{"compound": "MoN2Cl4", "space_group": "No. 87", "method": "r2SCAN+U+rVV10", "cell volume V [Å³]": 313.6, "number of atoms in the cell": 14}
{"compound": "AuSb", "space_group": "No. 139", "method": "optB88-vdW", "unit-cell volume (8 atoms) [Å³]": 192.3}
{"compound": "Pb4SnSe2Te3", "space_group": "Imm2", "method": "GFN1-xTB (tight binding)", "unit-cell volume [Å³]": 551.4, "number of atoms in the cell": 20}
{"compound": "Ti3HfCN3", "space_group": "No. 221", "method": "DFT (r2SCAN)", "volume of the conventional unit cell [Å³]": 81.92, "number of atoms in the cell": 8, "volume per atom [Å³]": 10.24}
{"compound": "AlCu2Ag", "space_group": "No. 216", "method": "DFT (PBE)", "unit cell volume (16 atoms) [Å³]": 226.2}
{"compound": "Ti2MnTe6", "space_group": "No. 164", "method": "r2SCAN+rVV10", "cell volume V [Å³]": 245.1, "number of atoms in the cell": 9}
{"compound": "BaLaAl2Ge2", "space_group": "Pmm2", "method": "DFT (PBEsol)", "cell volume (Z = 1) [Å³]": 150.3}
{"compound": "LaTiAu2Zn", "space_group": "I-4m2", "method": "r2SCAN+rVV10", "cell volume (Z = 2) [Å³]": 208.7, "volume per atom [Å³]": 20.87}
{"compound": "Mg3ZnC4N8", "space_group": "R-3m", "method": "DFT (LDA)", "unit cell volume (hexagonal axes) [Å³]": 497.1, "number of formula units Z": 3}
{"compound": "Al4P2AsSb", "space_group": "No. 25", "method": "DFT (PBEsol)", "cell volume V (8 atoms) [Å³]": 184.4}
{"compound": "silica", "space_group": "No. 137", "method": "DFT (r2SCAN)", "volume of the unit cell (Z = 10) [Å³]": 322.8}
{"compound": "zinc-blende magnesium selenide", "space_group": "No. 216", "method": "AFQMC", "unit cell volume [Å³]": 208.4, "number of formula units Z": 4}
{"compound": "Al2AgNi", "space_group": "No. 166", "method": "EAM (force field)", "remark": "doubtful: it relaxed to a cell whose proportions differ from the given one's by over 8%", "unit-cell volume (hexagonal axes) [Å³]": 185.9, "number of formula units Z": 3}
{"compound": "CuSrGe3", "space_group": "No. 107", "method": "BEEF-vdW", "cell volume [Å³]": 210.2, "number of atoms in the cell": 10, "volume per atom [Å³]": 21.02}
{"compound": "germanium tetrachloride", "space_group": "No. 121", "method": "HSE06+D3", "unit cell volume (Z = 2) [Å³]": 326.6}
{"compound": "CTe2", "space_group": "Cmce", "method": "DFT (LDA)", "remark": "doubtful: it relaxed to a cell whose proportions differ from the given one's by over 8%", "unit-cell volume (12 atoms) [Å³]": 332.7}
{"compound": "BaAs2B2O7", "space_group": "No. 155", "method": "SevenNet-l3i5+D3(BJ) (machine-learned potential)", "conventional cell volume (hexagonal axes) [Å³]": 465.6, "number of atoms in the cell": 36}
{"compound": "Zn6TaTi2", "space_group": "No. 191", "method": "r2SCAN+SOC", "unit cell volume (Z = 1) [Å³]": 134.4}
{"compound": "Al2Ga3N5", "space_group": "No. 119", "method": "DFT (PBE)", "unit cell volume (20 atoms) [Å³]": 226.2, "volume per atom [Å³]": 11.31}
{"compound": "pyrochlore TaTlO3", "method": "DFT (PBEsol)", "unit cell volume [Å³]": 1205, "number of formula units Z": 16}
{"compound": "AlTlRb6O6", "space_group": "No. 8", "method": "DFT (PBE)", "unit cell volume [Å³]": 622.5, "number of atoms in the cell": 28}
{"compound": "Mo2CaBaO8", "space_group": "No. 82", "method": "hybrid DFT (HSE06)", "unit-cell volume [Å³]": 360.8, "number of formula units Z": 2}
{"compound": "Ca6AgAuIn4", "space_group": "I4/mmm", "method": "DFT (r2SCAN)", "cell volume (Z = 2) [Å³]": 645.2}
{"compound": "Hf4BN3", "space_group": "No. 221", "method": "DFT (r2SCAN)", "unit-cell volume [Å³]": 96.80, "number of formula units Z": 1}